DFT results

r2SCAN+SOC gives CaZnOSe (P63mc) a spin splitting of the valence band of 0.00 meV, a CB spin splitting of 0.00 meV and a spin-splitting coefficient α for conduction electrons of 0.13 eV Å.
r2SCAN+SOC gives C8H8Br2O (P21) a spin splitting of the valence band of 0.00 meV and a CB spin splitting of 1 meV.
r2SCAN+SOC predicts that monoclinic Cs4H2IBr (P2/m, monoclinic) has a spin splitting of the valence band of 0.00 meV, a valence-band spin-splitting coefficient α of 0.00 eV Å, a CB spin splitting of 0.00 meV and a spin-splitting coefficient α for conduction electrons of 0.00 eV Å.
r2SCAN+SOC predicts that tetragonal Tl2PdCl4 (thallium palladium chloride) (P4/mmm, tetragonal) has a spin splitting of the valence band of 0.00 meV, a valence-band spin-splitting coefficient α of 0.00 eV Å, a CB spin splitting of 0.00 meV and a spin-splitting coefficient α for conduction electrons of 0.00 eV Å.
r2SCAN+SOC predicts that monoclinic SrCa3N2Br2 (Pm, monoclinic) has a spin splitting of the valence band of 0.00 meV and a CB spin splitting of 0.00 meV.
r2SCAN+SOC predicts that monoclinic Ba3Ge2As4 (C2/c, monoclinic) has a spin splitting of the valence band of 0.00 meV, a valence-band spin-splitting coefficient α of 0.00 eV Å, a CB spin splitting of 0.00 meV and a spin-splitting coefficient α for conduction electrons of 0.00 eV Å.
r2SCAN+SOC predicts that Ba2As2S5 (Pca21) has a spin splitting of the valence band of 0.00 meV and a CB spin splitting of 0.00 meV.
r2SCAN+SOC predicts that Sr2SI2 (R-3m) has a spin splitting of the valence band of 0.00 meV, a valence-band spin-splitting coefficient α of 0.00 eV Å, a CB spin splitting of 0.00 meV and a spin-splitting coefficient α for conduction electrons of 0.00 eV Å.
r2SCAN+SOC predicts that orthorhombic CsRbCuAs (cesium rubidium copper arsenide) (Ama2, orthorhombic) has a spin splitting of the valence band of 3 meV, a valence-band spin-splitting coefficient α of 0.07 eV Å and a CB spin splitting of 3 meV.
r2SCAN+SOC predicts that cubic Rb2CuSbCl6 (Fm-3m, cubic) has a spin splitting of the valence band of 0.00 meV, a valence-band spin-splitting coefficient α of 0.00 eV Å, a CB spin splitting of 0.00 meV and a spin-splitting coefficient α for conduction electrons of 0.00 eV Å.
r2SCAN+SOC gives trigonal WMo2Se2S4 (P3m1, trigonal) a spin splitting of the valence band of 440 meV and a CB spin splitting of 3 meV.
r2SCAN+SOC predicts that monoclinic KTl2BSe3 (P21/m, monoclinic) has a spin splitting of the valence band of 0.00 meV, a valence-band spin-splitting coefficient α of 0.00 eV Å, a CB spin splitting of 0.00 meV and a spin-splitting coefficient α for conduction electrons of 0.00 eV Å.
r2SCAN+SOC gives orthorhombic BaHfTe3 (barium hafnium telluride) (Pnma, orthorhombic) a spin splitting of the valence band of 0.00 meV, a valence-band spin-splitting coefficient α of 0.00 eV Å, a CB spin splitting of 0.00 meV and a spin-splitting coefficient α for conduction electrons of 0.00 eV Å.
r2SCAN+SOC predicts that monoclinic Sr6AsP2Cl3 (C2/m, monoclinic) has a spin splitting of the valence band of 0.00 meV, a valence-band spin-splitting coefficient α of 0.00 eV Å, a CB spin splitting of 0.00 meV and a spin-splitting coefficient α for conduction electrons of 0.00 eV Å.
r2SCAN+SOC predicts that monoclinic PtAl2Br4Cl4 (C2/m, monoclinic) has a spin splitting of the valence band of 0.00 meV, a valence-band spin-splitting coefficient α of 0.00 eV Å, a CB spin splitting of 0.00 meV and a spin-splitting coefficient α for conduction electrons of 0.00 eV Å.
r2SCAN+SOC gives monoclinic C4H8N12O6 (P21/c, monoclinic) a spin splitting of the valence band of 0.00 meV, a valence-band spin-splitting coefficient α of 0.00 eV Å, a CB spin splitting of 0.00 meV and a spin-splitting coefficient α for conduction electrons of 0.00 eV Å.
r2SCAN+SOC gives orthorhombic barium hexafluorozirconate (Cmme, orthorhombic) a spin splitting of the valence band of 0.00 meV, a valence-band spin-splitting coefficient α of 0.00 eV Å, a CB spin splitting of 0.00 meV and a spin-splitting coefficient α for conduction electrons of 0.00 eV Å.
r2SCAN+SOC gives CsAgHgS2 (Cmme) a spin splitting of the valence band of 0.00 meV, a valence-band spin-splitting coefficient α of 0.00 eV Å, a CB spin splitting of 0.00 meV and a spin-splitting coefficient α for conduction electrons of 0.00 eV Å.
r2SCAN+SOC predicts that monoclinic TlZrS2Cl (P21/m, monoclinic) has a spin splitting of the valence band of 0.00 meV, a valence-band spin-splitting coefficient α of 0.00 eV Å, a CB spin splitting of 0.00 meV and a spin-splitting coefficient α for conduction electrons of 0.00 eV Å.
r2SCAN+SOC predicts that orthorhombic Na4P2O7 (P212121, orthorhombic) has a spin splitting of the valence band of 0.00 meV and a CB spin splitting of 0.00 meV.
r2SCAN+SOC predicts that monoclinic Na2CuSbS3 (P21/c, monoclinic) has a spin splitting of the valence band of 0.00 meV, a valence-band spin-splitting coefficient α of 0.00 eV Å, a CB spin splitting of 0.00 meV and a spin-splitting coefficient α for conduction electrons of 0.00 eV Å.
r2SCAN+SOC gives Li3ScF6 (P-3c1) a spin splitting of the valence band of 0.00 meV, a valence-band spin-splitting coefficient α of 0.00 eV Å, a CB spin splitting of 0.00 meV and a spin-splitting coefficient α for conduction electrons of 0.00 eV Å.
r2SCAN+SOC gives monoclinic Ba2SiAs2 (P21/c, monoclinic) a spin splitting of the valence band of 0.00 meV, a valence-band spin-splitting coefficient α of 0.00 eV Å, a CB spin splitting of 0.00 meV and a spin-splitting coefficient α for conduction electrons of 0.00 eV Å.
r2SCAN+SOC gives trigonal K3LiMo2O8 (potassium lithium molybdenum oxide) (P-3m1, trigonal) a spin splitting of the valence band of 0.00 meV, a valence-band spin-splitting coefficient α of 0.00 eV Å, a CB spin splitting of 0.00 meV and a spin-splitting coefficient α for conduction electrons of 0.00 eV Å.
r2SCAN+SOC predicts that t-aluminium fluoride has a spin splitting of the valence band of 0.00 meV, a valence-band spin-splitting coefficient α of 0.00 eV Å, a CB spin splitting of 0.00 meV and a spin-splitting coefficient α for conduction electrons of 0.00 eV Å.
r2SCAN+SOC predicts that triclinic C13H18O2 (P-1, triclinic) has a spin splitting of the valence band of 0.00 meV, a valence-band spin-splitting coefficient α of 0.00 eV Å, a CB spin splitting of 0.00 meV and a spin-splitting coefficient α for conduction electrons of 0.00 eV Å.
r2SCAN+SOC predicts that orthorhombic YWN3 (yttrium tungsten nitride) (Ama2, orthorhombic) has a spin splitting of the valence band of 10 meV and a CB spin splitting of 0.00 meV.
r2SCAN+SOC predicts that monoclinic YCuMgTe3 (yttrium copper magnesium telluride) (P21/m, monoclinic) has a spin splitting of the valence band of 0.00 meV, a valence-band spin-splitting coefficient α of 0.00 eV Å, a CB spin splitting of 0.00 meV and a spin-splitting coefficient α for conduction electrons of 0.00 eV Å.
r2SCAN+SOC predicts that tetragonal C20H24Cl2N8Ru (I4, tetragonal) has a spin splitting of the valence band of 14 meV, a valence-band spin-splitting coefficient α of 0.11 eV Å and a CB spin splitting of 3 meV.
r2SCAN+SOC gives Tl5PS4F2 (Amm2) a spin splitting of the valence band of 0.00 meV, a CB spin splitting of 0.00 meV and a spin-splitting coefficient α for conduction electrons of 0.09 eV Å.
r2SCAN+SOC predicts that orthorhombic CsBaAsS4 (Pnma, orthorhombic) has a spin splitting of the valence band of 0.00 meV, a valence-band spin-splitting coefficient α of 0.00 eV Å, a CB spin splitting of 0.00 meV and a spin-splitting coefficient α for conduction electrons of 0.00 eV Å.
r2SCAN+SOC predicts that monoclinic RbLu(SeO4)2 (C2/m, monoclinic) has a spin splitting of the valence band of 0.00 meV, a valence-band spin-splitting coefficient α of 0.00 eV Å, a CB spin splitting of 0.00 meV and a spin-splitting coefficient α for conduction electrons of 0.00 eV Å.